N<sub>4</sub>TaY<sub>3</sub> [Cmmm]
functional: DFT (r2SCAN)
modulus of rigidity (G): 151 GPa
E-modulus: 365 GPa

Ba<sub>3</sub>N<sub>2</sub>O<sub>12</sub>Si<sub>6</sub> [P-3]
functional: r2SCAN+rVV10
modulus of rigidity (G): 50 GPa
E-modulus: 124 GPa